| Formula | Space group | Theory | Result |
|---|---|---|---|
| YSc2N3 | P4/mmm, No. 123 | DFT (r2SCAN) | cell volume 151.6 Å³; number of atoms in the cell 12 |
| Fe4Ir | I4/m, No. 87 | hybrid DFT (HSE06) | cell volume 129.5 Å³; number of formula units Z 2 |
| In2Ga6Al | Cmmm, No. 65 | DFT (r2SCAN) | cell volume (Z = 2) 369.0 Å³; volume per atom 20.50 Å³ |
| PbGe | F-43m, No. 216 | MACE-MPA-0 (machine-learned potential) | cell volume (8 atoms) 257.2 Å³; volume per atom 32.15 Å³ |
| PtCo2NiAl4 | P4/mmm | SevenNet-l3i5 (machine-learned potential) | cell volume 99.96 Å³; number of atoms in the cell 8 |
| Ba2TiTeO6 | P4mm, No. 99 | hybrid DFT (HSE06) | cell volume 148.3 Å³; number of formula units Z 1 |
| MgCu2Zn | P4/mmm, No. 123 | TM | cell volume 53.32 Å³; number of formula units Z 1; volume per atom 13.33 Å³ |
| SO2 | Pmc21, No. 26 | PBE+D3 | cell volume (Z = 4) 180.1 Å³ |
| HgBe4SSe4 | R3m, No. 160 | PET-OMAD-S (machine-learned potential) | cell volume (hexagonal axes) 547.0 Å³; number of formula units Z 3 |
| Rh2Co4CuAl7 | Amm2, No. 38 | MACE-MPA-0 (machine-learned potential) | cell volume 347.3 Å³; number of atoms in the cell 28; volume per atom 12.40 Å³ |
| CoNiGe2 | Pmc21, No. 26 | DFT (PBE) | cell volume 108.0 Å³; number of formula units Z 2 |
| ZrNbRuC | P63mc | HSEsol+SOC | cell volume (Z = 2) 112.9 Å³; volume per atom 14.12 Å³ |